r²SCAN+D3(BJ) predicts that MgHgTe2 (No. 122) has a unit cell volume of 543.4 Å³ and a number of atoms in the cell of 16.